Simulation summary

1. elpasolite Rb2KFeF6, (111) surface plane, top layer half a plane of K, then Rb, from the bulk band edges: r2SCAN+U E_vac − E_CBM 1.3 eV
2. rhombohedral Bi2Te3, (01-111) surface plane, top layer Te (out of BiTe), then Bi (out of BiTe) and Te, from the bulk band edges: r2SCAN+rVV10 E_vac − E_CBM 4.3 eV; vs lab value: Bi2Te3 (R-3m): surface electron affinity 5.2 eV
3. c-Na3PSe4, (100) surface plane, top layer 2 Se, then Na3P, from the bulk band edges: HSE E_vac − E_CBM 3.9 eV
4. In2CrTeO8 (space group Cmmm), (010) surface, 3.4 Å film: r2SCAN+rVV10 E_vac − E_CBM 6.1 eV
5. monoclinic ordered Mg0.75Zn0.25O (space group Cm, #8), (10-1) surface plane, top layer Mg2O2, then MgZnO2, from the bulk band edges: HSE E_vac − E_CBM 2.1 eV
6. cubic CdRh2O4 (cadmium rhodium oxide) (space group Fd-3m, #227), (110) surface plane, top layer half a plane of Rh, then O, from the bulk band edges: r²SCAN E_vac − E_CBM 4.0 eV
7. tetragonal Ca6MoO8 (calcium molybdenum oxide) (space group I4/mmm, #139), (001) surface plane, top layer Ca2MoO4, then O, from the bulk band edges: r2SCAN+U E_vac − E_CBM 1.6 eV
8. AgAlO2 (space group P63/mmc), (10-10) surface, 12.5 Å film: HISS E_vac − E_CBM 3.1 eV
9. monoclinic fergusonite LuNbO4, (110) surface plane, 4.7 Å film: r²SCAN E_vac − E_CBM 2.4 eV
10. monoclinic Ba3SnP3 (barium tin phosphide) (space group P21/c, #14), (010) surface plane, top layer Sn, then P, from the bulk band edges: HSE E_vac − E_CBM 2.4 eV
11. orthorhombic RbBaPS4 (space group Pnma, #62), (101) surface plane, top layer Rb, then 2 S, from the bulk band edges: HSE E_vac − E_CBM 2.1 eV
12. orthorhombic AgTaO(SeO3)2 (space group Cmcm, #63), (100) surface plane, top layer Se, then O, from the bulk band edges: HSE E_vac − E_CBM 2.2 eV
13. layered perovskite Sr2RuO4, (100) surface plane, 9.6 Å film: HISS+SOC (remark: doubtful) E_vac − E_CBM 3.6 eV
14. monoclinic SrVN2 (strontium vanadium nitride) (space group P21/c, #14), (100) surface plane, top layer Sr, then N, from the bulk band edges: r²SCAN E_vac − E_CBM 1.6 eV
15. hexagonal ordered W0.5Mo0.5S2 (space group P-6m2, #187), (0001) surface plane, top layer S, then W, from the bulk band edges: r2SCAN+rVV10 E_vac − E_CBM 4.4 eV
16. orthorhombic ordered GeTe0.25Se0.75 (space group Pmn21, #31), (100) surface plane, top layer Ge2TeSe, then Ge2Se2, from the bulk band edges: r2SCAN+rVV10 E_vac − E_CBM 3.9 eV
17. β-GaSe, (0001) surface plane, top layer Se, then Ga, from the bulk band edges: HSE E_vac − E_CBM 3.6 eV; vs lab value: GaSe (phase not stated): surface electron affinity 3.35 eV
18. tetragonal Cs2GeCl5Br (space group I4mm, #107), (100) surface plane, 11.0 Å film: GGA-PBEsol E_vac − E_CBM 4.8 eV
19. triclinic Sr3Al4O9 (strontium aluminum oxide) (space group P-1, #2), (001) surface plane, top layer Al, then 3 O, from the bulk band edges: HSE E_vac − E_CBM 1.2 eV
20. IrV3O9 (space group C2/c), (100) surface, ending in half a plane of Ir over O, from the bulk band edges: HSE E_vac − E_CBM 5.6 eV
21. tetragonal NiSi3P4 (space group I-42m, #121), (001) surface plane, top layer 2 P, then 2 Si, from the bulk band edges: r²SCAN E_vac − E_CBM 4.7 eV
22. GaAl4P5 (space group Imm2), (100) surface, ending in GaAl4P5 over GaAl4P5, from the bulk band edges: HSE E_vac − E_CBM 3.9 eV
23. CaFeOSe (space group Cmc21), (010) surface, ending in Ca over Se, from the bulk band edges: HSE E_vac − E_CBM 1.6 eV
24. tetragonal Cd4TeSeS2 (space group I-42m, #121), (110) surface plane, top layer Cd, then 2 S, from the bulk band edges: HSE E_vac − E_CBM 4.5 eV
25. triclinic C18H16CdN14O2 (space group P-1, #2), (2-10) surface plane, top layer H, then H3N, from the bulk band edges: r2SCAN+rVV10 E_vac − E_CBM 2.8 eV
26. half-Heusler TaRhSn, (331) surface plane, top layer half a plane of Ta, then Rh, from the bulk band edges: r²SCAN E_vac − E_CBM 3.9 eV
27. monoclinic SrIn2I4 (strontium indium iodide) (space group C2/m, #12), (100) surface plane, 6.1 Å film: HSE E_vac − E_CBM 3.0 eV
28. hexagonal CaAl12O19 (calcium aluminum oxide) (space group P63/mmc, #194), (10-12) surface plane, top layer half a plane of Al, then AlO, from the bulk band edges: HSE E_vac − E_CBM 0.7 eV
29. wurtz-kesterite Li2CoSnS4, (011) surface plane, top layer 0.5 Li (out of LiS), then S, from the bulk band edges: HSE E_vac − E_CBM 3.5 eV
30. monoclinic LuVO4 (lutetium vanadium oxide) (space group P2/c, #13), (001) surface plane, 7.6 Å film: r²SCAN E_vac − E_CBM 4.9 eV
31. NiAu2F8 (space group P21/c), (001) surface, ending in F over F and Au, from the bulk band edges: HSE E_vac − E_CBM 7.3 eV
32. monoclinic Nb2Mo3S7Se3 (space group Cm, #8), atomically thin sheet, 1 layer: r2SCAN+D3(BJ) (remark: doubtful) E_vac − E_CBM 5.9 eV